{"formula": "BaGe2H", "sg": "P3m1", "xc": "r2SCAN+rVV10", "cell volume V [Å³]": 86.64, "number of formula units Z": 1}
{"formula": "PdVF6", "sg": "P2/m", "xc": "r2SCAN+U", "cell volume V [Å³]": 120.6, "number of formula units Z": 1}
{"formula": "Sc5Ge2Sb2", "sg": "Cmce", "xc": "r²SCAN", "cell volume V (36 atoms) [Å³]": 792.0}
{"formula": "CSi3", "sg": "P-4m2", "xc": "PBEsol", "cell volume V [Å³]": 58.29, "number of atoms in the cell": 4}
{"formula": "Zn2MnF6", "sg": "R3", "xc": "r2SCAN+U", "cell volume V (hexagonal axes) [Å³]": 348.8, "number of formula units Z": 3}
{"formula": "LaYSiO4Te", "sg": "Pbcm", "xc": "r²SCAN", "cell volume V [Å³]": 503.4, "number of atoms in the cell": 32, "volume per atom [Å³]": 15.73}
{"formula": "Sc2Hf5NbN8", "sg": "P-3m1", "xc": "r²SCAN", "cell volume V (32 atoms) [Å³]": 364.8}
{"formula": "Y8O7(O2)5", "sg": "P-1", "xc": "r2SCAN+rVV10", "cell volume V [Å³]": 627.5, "number of formula units Z": 2}
{"formula": "Ag2CuAsS4", "sg": "I-4", "xc": "r²SCAN", "cell volume V (16 atoms) [Å³]": 335.5}
{"formula": "Ga6PSb2As3", "sg": "P1", "xc": "PBE0-1/3", "cell volume V [Å³]": 288.4, "number of atoms in the cell": 12}
{"formula": "Ti3Co2PtSi3", "sg": "Cm", "xc": "r²SCAN", "cell volume V (Z = 2) [Å³]": 265.4}
{"formula": "Y3Co2Ge3", "sg": "Cmcm", "xc": "PBEsol", "cell volume V [Å³]": 587.5, "number of formula units Z": 4, "volume per atom [Å³]": 18.36}
{"formula": "Ca2Fe2OS2F2", "sg": "I4/mmm", "xc": "PET-OMat-S (machine-learned potential)", "cell volume V [Å³]": 282.8, "number of atoms in the cell": 18, "volume per atom [Å³]": 15.71}
{"formula": "FeTiO3F", "sg": "P41", "xc": "r2SCAN+U", "cell volume V (Z = 4) [Å³]": 259.7}
{"formula": "RuNi2Cu", "sg": "P-6m2", "xc": "r²SCAN", "cell volume V [Å³]": 46.56, "number of formula units Z": 1}
{"formula": "Cd3AlB8", "sg": "P6/mmm", "xc": "r²SCAN", "cell volume V [Å³]": 125.6, "number of atoms in the cell": 12}
{"formula": "Pb5GeSn4", "sg": "R3m", "xc": "LDA", "cell volume V (hexagonal axes) [Å³]": 1085, "number of formula units Z": 3, "volume per atom [Å³]": 36.17}
{"formula": "Cu5Al5GeO12", "sg": "Pm", "xc": "r2SCAN+U", "cell volume V [Å³]": 466.4, "number of atoms in the cell": 46, "volume per atom [Å³]": 10.14}
{"formula": "Hg2I2ClF", "sg": "Cm", "xc": "rev-vdW-DF2", "cell volume V (12 atoms) [Å³]": 365.2}
{"formula": "GeSi4", "sg": "R3m", "xc": "PET-OMAD-S (machine-learned potential)", "cell volume V (hexagonal axes) [Å³]": 614.6, "number of formula units Z": 6}
{"formula": "Nb3AsP2", "sg": "Fdd2", "xc": "MACE-MPA-0 (machine-learned potential)", "cell volume V (48 atoms) [Å³]": 775.9}
{"formula": "TaS2", "sg": "P63mc", "xc": "PBE+D3(BJ)", "cell volume V (12 atoms) [Å³]": 223.5, "volume per atom [Å³]": 18.63}
{"formula": "AgCrF3", "sg": "P-1", "xc": "r2SCAN+U", "cell volume V [Å³]": 135.0, "number of formula units Z": 2, "volume per atom [Å³]": 13.50}
{"formula": "trigonal Te", "sg": "P3121", "xc": "PBEsol", "cell volume V [Å³]": 96.20, "number of atoms in the cell": 3, "volume per atom [Å³]": 32.07}
{"formula": "WPt6Ti5", "sg": "Cmmm", "xc": "PBEsol", "cell volume V (24 atoms) [Å³]": 358.9}
{"formula": "ReIr5", "sg": "Cmmm", "xc": "r²SCAN", "cell volume V (12 atoms) [Å³]": 171.1}
{"formula": "ZrHfO4", "sg": "P21/m", "xc": "PBEsol", "cell volume V [Å³]": 137.9, "number of formula units Z": 2}
{"formula": "ScSbSe3", "sg": "Pnma", "xc": "HSE06", "cell volume V [Å³]": 544.8, "number of atoms in the cell": 20}
{"formula": "KNO2", "sg": "Cm", "xc": "MACE-MPA-0+D3(BJ) (machine-learned potential)", "cell volume V (8 atoms) [Å³]": 149.1, "volume per atom [Å³]": 18.64}
{"formula": "Cd4SSeTe2", "sg": "R3m", "xc": "PBEsol", "cell volume V (hexagonal axes) [Å³]": 723.0, "number of formula units Z": 3}
{"formula": "Mo4S5Se3", "sg": "P3m1", "xc": "rev-vdW-DF2", "cell volume V [Å³]": 225.5, "number of formula units Z": 1}
{"formula": "Ga3AlNP3", "sg": "Pmm2", "xc": "HSE06", "cell volume V (8 atoms) [Å³]": 142.7}